Computed values

Compound, Space group, Method, Result
Al2Sr2O5, Immm, MACE-MPA-0 (machine-learned potential), unit cell volume 365.1 Å³; number of atoms in the cell 18
CdRu3, P-3m1, r2SCAN meta-GGA, unit cell volume 119.4 Å³; number of formula units Z 2
Hf5C2N3, R-3m, PET-MAD-S 1.6 (machine-learned potential), unit cell volume (hexagonal axes) 360.2 Å³; number of formula units Z 3; volume per atom 12.01 Å³
AlCu5, C2/m, EAM (force field), unit cell volume 145.3 Å³; number of atoms in the cell 12; volume per atom 12.11 Å³
Cu4MgYb, F-43m, r2SCAN meta-GGA, unit cell volume (Z = 4) 363.8 Å³; volume per atom 15.16 Å³
Zn3Rh2Sr, Cmcm, r2SCAN meta-GGA, unit cell volume (Z = 4) 443.5 Å³; volume per atom 18.48 Å³
In2Ca8O11, Cmcm, r2SCANh, unit cell volume 1122 Å³; number of formula units Z 4; volume per atom 13.36 Å³
Y5Fe2O12, C2, r2SCAN+U, unit cell volume (38 atoms) 480.7 Å³
Al2InIr2NiTi3, Amm2, r2SCAN meta-GGA, unit cell volume 275.2 Å³; number of formula units Z 2; volume per atom 15.29 Å³
ZnCdO2, P3m1, DFT (PBEsol), unit cell volume 165.7 Å³; number of atoms in the cell 12
Zr4CN3, C2/m, optB86b-vdW, unit cell volume (16 atoms) 195.8 Å³; volume per atom 12.24 Å³
Ir11Ni, P-6m2, PET-OMAD-S (machine-learned potential), unit cell volume 165.5 Å³; number of atoms in the cell 12; volume per atom 13.79 Å³
InCo2Y2, Cmmm, r2SCAN meta-GGA, unit cell volume (10 atoms) 210.5 Å³
ZnNa2S2, Ibam, DFT (PBE), unit cell volume 431.6 Å³; number of formula units Z 4
Cu3Co3Pt2, C222, MACE-MPA-0 (machine-learned potential), unit cell volume 201.2 Å³; number of atoms in the cell 16; volume per atom 12.58 Å³
ZnMnTeO6, P-31c, r2SCAN meta-GGA, unit cell volume 192.4 Å³; number of atoms in the cell 18